Simulation summary

crystal  functional  energy of the lowest d-d exciton by the Bethe-Salpeter equation [eV]
double perovskite strontium copper tellurate  the spin-polarised Bethe-Salpeter equation (on G0W0's levels from HSE06)  1.17